crystal  space group  case  functional  remark  result
Fr2AgCl5  I4mm, #107  -  r2SCAN+rVV10 shifted to the HSE06 gap  -  ordinary refractive index at 589 nm 1.02; index of refraction along c at a wavelength of 589 nm 1.14
CaMg2I6  C2/m, #12  -  r2SCAN+rVV10  -  E_hull 11 meV/atom; E_coh 3.04 eV atom⁻¹; density 4.31 g/cm^3; E_form (SOC) -1.401 eV atom⁻¹
CaCoGe2O6  C2/c, #15  -  r2SCAN+U  -  hole effective mass along c 5.7 m0; m*h,b 33 m0
ScHf2Ga2  P4/mbm, #127  -  r²SCAN  -  slope of ln(magnetic moment) vs. ln(volume) 0.81; incompressibility K 115 GPa
BaCuFeF6  R-3m, #166  -  r2SCAN+U  -  enthalpy of formation -2.79 eV atom⁻¹
La2SnO5  Pbam, #55  hole transport  r2SCAN + spin-orbit coupling  -  Seebeck coefficient S at T = 300 K and doping concentration 1e+18 cm⁻³ 649 μV/K; Seebeck coefficient S at T = 300 K and doping concentration 1e+19 cm⁻³ 451 μV/K; Seebeck coefficient S at T = 300 K and doping concentration 1e+20 cm⁻³ 256 μV/K; Seebeck coefficient S at T = 300 K and doping concentration 1e+21 cm⁻³ 93 μV/K
TlRuCrO6  P-31c, #163  -  PBEsol  doubtful: the cell isn't fully relaxed  DOS within ~0.4 eV of EF 0.674 states/eV per atom; spin polarisation near the Fermi level 10.95 %; largest local spin magnetic moment μ_spin 1.349 Bohr magnetons; ΔE relative to the P312 configuration 4.925 meV/atom
CaPd2Ge2  I4/mmm, #139  -  r²SCAN  -  volume-normalised absorption cross-section of a small spherical particle in water over 400–700 nm 29 μm²/μm³; volume-normalised absorption cross-section of a small spherical particle in water over 700–1350 nm 6.9 μm²/μm³
Zr4GaSi  I422  neutral Si vacancy, 24-atom cell  LDA  -  DOS within ~0.4 eV of EF 0.916 states/eV per atom
La2Br5  P2_1/m, #11  at 300 K  r2SCAN+rVV10  -  lattice thermal conductivity along the a axis within a single 100 nm grain 0.74 W/mK; lattice contribution to the thermal conductivity along b within one grain of size 100 nm 1.5 W/mK; κL ∥ c (within one 100 nm grain) 0.93 W/mK
Sc6RhSe2  P-62m  -  r²SCAN  -  volume-normalised absorption cross-section of a small spherical particle in water over 400–700 nm 20 μm²/μm³; volume-normalised absorption cross-section of a small spherical particle in water over 700–1350 nm 5.4 μm²/μm³
GaNb(PO4)2(SO4)  Cc, #9  -  r²SCAN  has imaginary modes  electronic dielectric constant 3.06; n 1.75; birefringence magnitude 0.050; sub-bandgap reflectance 0.074; electronic polarizability αe 22.4 Å³ per formula unit; maximum polar-mode LO frequency ωLO 1347 cm^-1
ordered CdTe0.75Se0.25  Pmm2, #25  point defect v_Se  HSE06  further charges may be stable  (+2/0) thermodynamic transition level above the valence band edge 0.92 eV; (+2/0) thermodynamic transition level below the conduction band edge 0.47 eV
CsPuO2(CO3)  P6_3/mmc, #194  -  r²SCAN  -  absolute value of the spin moment μS at the Pu site (SOC included) 2.34 Bohr magnetons
YIr2Ge4  Pnma, #62  -  r²SCAN  -  orbital-resolved DOS at EF for Y 4d (eV⁻¹ per Y atom) 0.31; orbital-resolved DOS at EF for Ir 5d (eV⁻¹ per Ir atom) 0.25; orbital-resolved DOS at EF for Ge 4s (eV⁻¹ per Ge atom) 0.043; orbital-resolved DOS at EF for Ge 4p (eV⁻¹ per Ge atom) 0.19
Rb3Ce2PaS6  C2/m, #12  -  r2SCAN+rVV10  -  Pa–S nearest-neighbor distance 2.79 Å; Ce–S nearest-neighbor distance 2.89 Å; Rb–S nearest-neighbor distance 3.30 Å